LiBrO4 [I-4] by r2SCAN+rVV10 → unit cell volume 188.5 Å³, number of atoms in the cell 12